DFT results

At the r2SCAN level, the neutral Vac_Pd defect (next to 4 Fe and 8 Pd) in WFePd₆ [P4/mmm] (32-atom supercell, referenced to the pure elements) (remark: doubtful: the run may have ended in a false, metastable or unconverged electronic or spin state) shows a formation energy of 1.57 eV.

According to HSE06, a neutral Zn vacancy (site 1 of 3) in ZrRh3Zn2 [P-3m1] (36-atom cell, from the pure elements) (remark: doubtful: it includes the strain energy of another functional's geometry) has a formation energy of 2.94 eV.